r²SCAN predicts that Gd3CuSiS7 (P63) (at 300 K) has a frequency at which the normalised accumulated lattice thermal conductivity reaches 50% of 39 1/cm and a frequency at which the normalised accumulated lattice thermal conductivity reaches 90% of 90 1/cm.

r²SCAN gives tetragonal Sr2YPt4Ge3 (#115) an energy width ΔE of the hyperbolic window of 0.00 eV and an average imaginary part of the interband relative permittivity (800–2500 nm) of 33.

r2SCAN+U gives Rb2ZnPu3O12 (P-1) a V/N of 17.1 Å^3/atom.

r²SCAN gives rhombohedral V6Mn7 (#166) a V 3d contribution to N(EF) in states per eV per V atom of 0.77 and a Mn 3d contribution to N(EF) in states per eV per Mn atom of 0.61.

rVV10 predicts that monoclinic C13H10N4Te5 (#5) (-1.5% biaxial strain parallel to (010)) has a mh* (harmonic average over directions) of 1.216 m0, a strain energy of 0.775 meV atom⁻¹ and an avg. in-plane stress (+ = tension) of -0.580 GPa.

HSE06 predicts that Cs3CeSc2Te6 (C2/m) has a calculated bandgap of 1.79 eV.

PBEsol gives monoclinic BeMg3TeS3 (#8) an average electron effective mass of 0.26 m0.

Slack's formula on r2SCAN's elastic constants predicts that orthorhombic K2CuVSe2S2 (#43) has a κL (Slack, 300 K) of 0.8 W/(m K).

PBEsol predicts that ScMnPt6 (P4/mmm) has an ωp for majority-spin electrons of 3.8 eV, a density of states at the Fermi energy in the majority spin channel of 0.49 per eV per atom, a λep for majority-spin carriers of 0.34, a λtr (majority spin) of 0.35, a ħω_p (minority spin) of 3.3 eV and a minority-spin DOS at EF of 0.33 per eV per atom.

LDA predicts that tetragonal RbLiHgSe2 (#119) has a Debye temperature (elastic) of 196.7 K.

r²SCAN gives Mg3Si2 (C2/c) an intraband plasma frequency of 3.43 eV, a Fermi-surface rms average of vF of 6.16 ×10⁵ m/s, a ρ·λ of 27.4 ×10⁻¹⁶ Ω m², a smallest principal plasma frequency of 2.62 eV, a highest plasma frequency ωp in any direction of 3.79 eV and a ρ0λ along the best axis of 23.4 ×10⁻¹⁶ Ω m².

r²SCAN gives monoclinic Am(IO3)3 (#14) an elastic constant C44 of 17.0 GPa, an elastic constant C55 of 14.7 GPa, an elastic constant C66 of 17.6 GPa, an elastic constant C15 of 1.0 GPa, an elastic constant C25 of -8.1 GPa and an elastic constant C35 of -5.9 GPa.